Calculated properties

SD-Li2PO2N by DFT (r2SCAN) → highest n³r normalized by the relative permittivity in the field direction 0.35 pm/V